Calculated properties

| Crystal | Space group | Theory | Result |
|---|---|---|---|
| ScZr₂N₄ | I4̄2d | r2SCAN | unit-cell volume (Z = 4) 304.9 Å³ |
| L10 NiFe | P4/mmm | PBEsol | unit cell volume 21.51 Å³; number of atoms in the cell 2 |